{"formula": "Sr5Ga5Si", "sg": "P-6m2", "xc": "r²SCAN", "ρ × λ (worst axis) [×10⁻¹⁶ Ω m²]": 49.9}
{"formula": "YTi4N5", "sg": "P3", "xc": "r²SCAN", "formation enthalpy [eV per atom]": -1.85}
{"formula": "CoAlO3", "sg": "R-3", "xc": "r²SCAN+U", "in-plane (ab) hole effective mass [m0]": 4.2, "c-axis hole effective mass [m0]": 6.8}
{"formula": "Li3AgSc8Ni4", "sg": "I4/mmm", "xc": "PET-OMat-S (machine-learned potential)", "shear modulus (VRH average) [GPa]": 31.09, "Hill-averaged Young's modulus [GPa]": 79.52, "elastic modulus C11 [GPa]": 119.0, "elastic modulus C12 [GPa]": 48.44, "elastic modulus C13 [GPa]": 39.38, "elastic modulus C33 [GPa]": 69.83}